{"formula": "MnFe4IrGa2", "sg": "Pmm2", "xc": "DFT (r2SCAN)", "net magnetic moment [μB per formula unit]": 0.00}
{"formula": "intermetallic Dy₂Cu₁₂Ga₅", "sg": "R3̄m", "xc": "DFT (r2SCAN)", "remark": "4f moments left out", "total magnetic moment per formula unit [μB]": 0.00}
{"formula": "sodium thorium titanium oxide (Na₂ThTi₃O₉)", "sg": "P2₁/c", "xc": "DFT (r2SCAN)", "magnetic moment [μB/formula unit]": 0.00}
{"formula": "calcium bismuth oxide (CaBi₄O₉)", "sg": "P2/c", "xc": "DFT (r2SCAN)", "total spin moment [μB per formula unit]": 0.00}
{"formula": "CdAlSbTe", "sg": "R3m", "xc": "r2SCAN+rVV10", "magnetic moment [μB per formula unit]": 0.00}
{"formula": "intermetallic Na₄Au₃Ga", "sg": "I4/mcm", "xc": "DFT (r2SCAN)", "total spin moment [μB per formula unit]": 0.00}
{"formula": "KMnP", "sg": "P4/nmm", "xc": "DFT (LDA)", "remark": "not the ground state", "net magnetic moment [μB/formula unit]": 1.60}
{"formula": "Ba₄AcIn₂SnO₁₀", "sg": "P4/mmm", "xc": "DFT (PBEsol)", "magnetic moment per formula unit [μB]": 0.00}
{"formula": "Bi2Ge4Se7", "sg": "R-3m", "xc": "r2SCAN+D4", "total spin moment [μB/formula unit]": 0.00}
{"formula": "barium bismuth iron sulfide (Ba₂BiFeS₅)", "sg": "Pnma", "xc": "r2SCAN0", "remark": "in its own antiferromagnetic order", "magnetic moment [μB/formula unit]": 0.00}
{"formula": "gallium aluminum tungsten oxide (Ga₁₄AlWO₂₄)", "sg": "P1", "xc": "DFT (r2SCAN)", "remark": "the magnetic order is undecided", "total spin moment [μB per formula unit]": 0.00}
{"formula": "rubidium lithium chromium fluoride (Rb₂LiCrF₆)", "sg": "Fm3̄m", "xc": "r2SCAN+U", "remark": "the magnetic order is undecided", "net magnetic moment [μB/formula unit]": 3.0}
{"formula": "manganese iron gallium nitride (Mn₂FeGaN)", "sg": "P4/mmm", "xc": "rMS-RPBEl", "remark": "another spin order may be lower", "total magnetic moment [μB/formula unit]": 8.11}
{"formula": "scandium titanium oxide (ScTi₂O₄)", "sg": "I4/mmm", "xc": "DFT (r2SCAN)", "magnetic moment [μB/formula unit]": 0.00}
{"formula": "titanium tin carbide (Ti₆Sn₂C)", "sg": "Fm3̄m", "xc": "DFT (r2SCAN)", "magnetic moment [μB/formula unit]": 0.00}
{"formula": "Fe5S4", "sg": "I4/m", "xc": "DFT (PBEsol)", "remark": "another spin order may be lower", "total spin moment [μB/formula unit]": 4.24}
{"formula": "NaNb15N16", "sg": "Fmm2", "xc": "DFT (r2SCAN)", "total magnetic moment per formula unit [μB]": 0.00}
{"formula": "thallium cobalt fluoride (TlCoF₄)", "sg": "P4/mbm", "xc": "r2SCAN+U", "magnetic moment [μB per formula unit]": 0.00}
{"formula": "intermetallic V₂MoFe", "sg": "Pmma", "xc": "DFT (r2SCAN)", "remark": "doubtful; another spin order may be lower", "magnetic moment [μB per formula unit]": 0.64}
{"formula": "thallium aluminum telluride (TlAlTe₂)", "sg": "I4̄m2", "xc": "DFT (PBE)", "magnetic moment per formula unit [μB]": 0.00}
{"formula": "Li₄H₃F", "sg": "P3m1", "xc": "DFT (r2SCAN)", "net moment [μB/formula unit]": 0.00}
{"formula": "MnFe3Se4F4", "sg": "P3m1", "xc": "TM", "remark": "another spin order may be lower", "magnetic moment [μB/formula unit]": 12.93}
{"formula": "Bi2FeAlO6", "sg": "P4/mmm", "xc": "revPBE", "remark": "doubtful; another spin order may be lower", "total spin moment [μB per formula unit]": 2.53}
{"formula": "sodium yttrium uranium sulfide (Na₄Y₃US₈)", "sg": "R3̄m", "xc": "DFT (r2SCAN)", "magnetic moment per formula unit [μB]": 0.00}
{"formula": "Ge4Se3S", "sg": "P-1", "xc": "r2SCAN+D4", "magnetic moment [μB per formula unit]": 0.00}
{"formula": "ScCuSn", "sg": "P63mc", "xc": "hybrid DFT (HSE06)", "magnetic moment [μB per formula unit]": 0.00}
{"formula": "sodium niobium telluride (NaNbTe₂)", "sg": "P6₃/mmc", "xc": "DFT (r2SCAN)", "magnetic moment [μB/formula unit]": 0.00}
{"formula": "Zr₂SbO₆", "sg": "Cc", "xc": "DFT (r2SCAN)", "net magnetic moment [μB/formula unit]": 0.00}
{"formula": "Ba3Sc2F12", "sg": "P4/mbm", "xc": "DFT (r2SCAN)", "total magnetic moment per formula unit [μB]": 0.00}
{"formula": "intermetallic CsMg₄Bi₃", "sg": "P4/mmm", "xc": "DFT (PBE)", "total magnetic moment [μB per formula unit]": 0.00}
{"formula": "manganese germanide (MnGe₂)", "sg": "I4/mcm", "xc": "DFT (LDA)", "remark": "other calculations of this phase find no net moment", "total magnetic moment per formula unit [μB]": 1.46}
{"formula": "NiPt2Ag", "sg": "P4/mmm", "xc": "DFT (r2SCAN)", "total spin moment per formula unit [μB]": 1.62}